First-principles data

| formula | space group | functional | constant-volume heat capacity at 50 K [J/(mol K)] | constant-volume heat capacity at 100 K [J/(mol K)] | constant-volume heat capacity at 200 K [J/(mol K)] | constant-volume heat capacity at 298 K [J/(mol K)] | constant-volume heat capacity at 600 K [J/(mol K)] | constant-volume heat capacity at 1000 K [J/(mol K)] |
|---|---|---|---|---|---|---|---|---|
| Ca₂PtGe₃ | P6/mmm | r²SCAN | 52.2 | 102.6 | 134.4 | 142.2 | 147.6 | 148.8 |
| KMg(NH)(NH2) | Pnma | r²SCAN | 21.7 | 49.0 | 88.9 | 110.6 | 135.1 | 147.7 |
| Li₃P₇ (trilithium heptaphosphide) | P2₁2₁2₁ | r²SCAN | 40 | 96 | 177 | 210 | 239 | 245 |
| TbB₃O₆ (terbium metaborate) | Pbcn | r²SCAN | 18 | 52 | 103 | 140 | 202 | 229 |